DFT results

Ti3Co3BeB2 (space group #189) by DFT (r2SCAN) -> magnetic moment 0.55 μB per formula unit
CaNi3RhC (space group #191) by r2SCAN+rVV10 (remark: the magnetic order is undecided) -> net moment per formula unit 0.00 μB
Cs2MnF5 (space group #36) by r2SCAN+U+rVV10 (remark: the magnetic order is undecided) -> magnetic moment per formula unit 4.0 μB
CaMnF5 (space group C2/c) by PBE+U -> total spin moment 0.00 μB/formula unit
Rb2KPuF6 (space group #12) by r2SCAN+U -> net moment 5.0 μB per formula unit
Na3OI (space group #194) by r2SCAN+rVV10 -> net moment 0.00 μB per formula unit
C10H24Cu2N4O8 (space group #2) by TPSS (remark: not the ground state) -> magnetic moment 0.00 μB/formula unit
Sr2GaS3 (space group #12) by r2SCAN+rVV10 -> magnetic moment per formula unit 0.00 μB